DFT results

We ran DFT (PBEsol) on Ga₃P₂Sb (space group I-4m2) and found that its shear modulus (Hill average) is 42.60 GPa, its Young's modulus (Hill average) is 106.5 GPa, its elastic constant C11 is 137.7 GPa, its elastic constant C12 is 24.91 GPa and its elastic constant C13 is 50.44 GPa.

When AlAs₂Ga₂Sb (space group I-4m2) is calculated with PET-OMat-S (machine-learned potential), the bulk modulus is 56 GPa.

When La2AsO4(N3) (space group P-1) is calculated with r2SCAN+rVV10, the magnetic moment is 0.0 μB/atom.

We ran r2SCAN+rVV10 on Fe2GeO4 (space group Fd-3m) and found that its density is 5.65 g/cm³, its energy above competing phases is 69 meV/atom, its cohesive energy is 5.21 eV/atom and its states at Fermi level is 0.51 per eV per atom. As measured, it has a density of 5.55 g/cm³ (spinel).

We ran DFT (PBE) on Ba₃BrMnTe₄ (space group I4/mcm) and found that its density is 5.36 g/cm³, its energy above competing phases is 88 meV/atom, its cohesive energy is 3.64 eV/atom and its states at Fermi level is 0.61 per eV per atom.

When C₂VWZr (space group R3m) is calculated with DFT (PBE), the volume is 12 Å³/atom.

When normal spinel magnesium orthostannate is calculated with PET-OMAD-S (machine-learned potential), the mean lattice thermal conductivity at 300 K is 26.17 W/(m K) and the mean lattice thermal conductivity at 300 K with a single isotope of each element is 27.45 W/(m K).

We ran PET-MAD-S 1.6 (machine-learned potential) on Al₂AsGaSb₂ (space group Imm2) and found that its lowest optical phonon at the zone centre (negative if imaginary) is 67.32 cm⁻¹.

We ran QSGW with the vertex on PtSnZr (space group F-43m) and found that its band gap by QSGW with the vertex is 1.13 eV and its least direct gap by QSGW with the vertex is 1.89 eV.

We ran DFT (PBEsol) on V_Ga⁰ (next to 1 Ga and 3 Se) in a sheet of Ga₂SSe (simulation box of 36 atoms) and found that its net spin moment of the cell is 1 μB and its largest spin moment on one atom is 0.135 μB.

When CoO₂Pt (space group R-3m) is calculated with TPSS (remark: doubtful: it includes the strain energy of another functional's geometry), the formation energy is -0.9 eV/atom.

When BrI₂IrY₃ (space group P2₁/m) is calculated with r2SCAN+rVV10, the density is 6.18 g/cm³, the cohesive energy is 4.97 eV/atom and the states at Fermi level is 0.435 per eV per atom.

We ran PET-MAD-S 1.6 (machine-learned potential) on Ge₃Sn₂ (space group Cm) (remark: without LO-TO splitting) and found that its highest zone-center phonon is 263 cm-1.

We ran PBEsol+DMFT at 600 K with no U on the anions on Ac₂NiO₆Tc (space group P4/mmm) (double counting: following, kelvin: 600) and found that its magnetic ions' share of the states at the poorer edge of the gap by DMFT, taken as 0 if there is no gap or a wide band sets it is 0.0 %.

When Pb2HgTiO5 (space group P4mm) is calculated with r2SCAN meta-GGA, the density is 8.72 g/cm³, the energy above competing phases is 122 meV/atom and the cohesive energy is 4.42 eV/atom.

When Mn2Ni2GeAs (space group P-6m2) is calculated with r2SCAN meta-GGA, the volume is 13 Å³/atom.